Calculated properties

| crystal | symmetry | case | method | remark | result |
|---|---|---|---|---|---|
| GdMoO₄F | #14 | - | DFT (r2SCAN) | - | nearest-neighbour bond length d(Mo–O) 1.73 angstrom; nearest-neighbour bond length d(Gd–F) 2.26 angstrom |
| Rh₂NiAl₃ | #123 | neutral Al vacancy (14-fold site), 24-site supercell | DFT-PBEsol | - | electronic density of states near the Fermi level (within about 0.4 eV) 0.331 states/eV per atom |
| Ca₂Ag₃Cl₈ | #12 | - | r2SCAN+rVV10 | - | energy above the convex hull 61 meV atom⁻¹; cohesive energy per atom 3.47 eV atom⁻¹; density ρ 3.49 g cm⁻³ |
| MnCr₂GeS₆ | #146 | ordering with R3 symmetry, 75% of pairs unlike | PBEsol+DMFT | - | largest local d moment surviving at long times in the paramagnet 4.298 Bohr magnetons; maximum equal-time d-shell moment 4.366 Bohr magnetons |
| CaLaPtCu | #38 | - | DFT (r2SCAN) | - | average Ca Bader charge 1.34 e; average La Bader charge 1.39 e; average Pt Bader charge -1.76 e; average Cu Bader charge -0.97 e |
| NbI5 | P-1 | at 6 GPa | DFT (LDA) | doubtful: the gap is so narrow that the bands may be inverted | conduction-band effective mass 1.27 m0 |
| Y₁₆ZnSi₁₁ | #81 | - | DFT (r2SCAN) | - | net magnetization 0.00 Bohr magnetons per atom |
| HfAu₄Hg | #12 | - | MACE-MPA-0 (machine-learned potential) | doubtful: it relaxed to a cell whose proportions differ from the given one's by over 8% | G_VRH 25.35 GPa; VRH Young's modulus 70.01 GPa; Poisson's ratio (Hill) 0.381; longitudinal sound speed in the polycrystalline material 2.821 km/s; isotropic aggregate VS 1.236 km/s; Debye temperature from elastic constants 154.5 K |
| Ag₂BiMnS₄ | #31 | - | DFT (r2SCAN) | - | Bader volume averaged over Ag sites 22.1 Å³; Bader volume averaged over Bi sites 26.4 Å³; Bader volume averaged over Mn sites 13.2 Å³; Bader volume averaged over S sites 27.6 Å³ |
| Tl₂AgSrCl₅ | #36 | - | r2SCAN+rVV10 | - | chlorine 3p band centre (filled states only, valence band top at zero) -2.22 eV |
| Sr₃Ni₃Zn | #63 | - | DFT (r2SCAN) | - | dip position in the reflection spectrum 470 nm; minimum reflectance of the dip 50 % |
| HfZrO₄ | #14 | (010) facet, outermost layer 2 O, subsurface HfZr, from the bulk band edges | DFT (r2SCAN) | - | surface electron affinity 3.57 eV |